Calculated properties

- LiSbAs2 in I-42d: PBEsol elastic tensor component C13 30.98 GPa, elastic tensor component C33 50.18 GPa, elastic tensor component C44 11.14 GPa, Poisson's ratio (Hill) 0.366, aggregate compressional wave velocity VP 3.242 km/s, polycrystalline shear wave velocity 1.490 km/s
- Zr-Fe-Ni compound ZrFeNi6 in P4/mmm, No. 123: PBEsol elastic tensor component C13 165.5 GPa, elastic tensor component C33 286.0 GPa, elastic tensor component C44 125.2 GPa, maximum spin magnetic moment on a single atom 3.019 μB, Poisson's ratio (Hill) 0.307, aggregate compressional wave velocity VP 6.033 km/s
- Cd3Zn3S4Se2 in P3m1: PBEsol elastic tensor component C13 43.65 GPa, elastic tensor component C33 117.4 GPa, elastic tensor component C44 18.47 GPa, Poisson's ratio (Hill) 0.345, aggregate compressional wave velocity VP 4.348 km/s, polycrystalline shear wave velocity 2.114 km/s
- InAlO3 (indium aluminum oxide) in R3c, No. 161: PBEsol elastic tensor component C13 92.54 GPa, elastic tensor component C33 250.6 GPa, elastic tensor component C44 93.67 GPa, Poisson's ratio (Hill) 0.263, aggregate compressional wave velocity VP 7.166 km/s, polycrystalline shear wave velocity 4.062 km/s